Calculated properties

We ran MS1 on C15 GdAl2 and found that its total magnetic moment is 7.60 μB/formula unit.

When Mn(VO)2(PO4)2 (No. 14) is calculated with r2SCAN+U, the total magnetic moment is 0.00 μB/formula unit.

We ran r2SCAN on CaPd2AuGe (No. 129) and found that its total magnetic moment is 0.00 μB/formula unit.

When YBi3S6 (P21/m) is calculated with r2SCAN+rVV10, the total magnetic moment is 0.00 μB/formula unit.